* LaNi3Pt2 (Cmmm, orthorhombic): r2SCAN total magnetic moment per atom 0.27 μB per atom
* tetracobalt nitride (Pm-3m, cubic), +1.5% biaxial strain in the (001) plane: GAM total magnetic moment per atom 1.39 μB per atom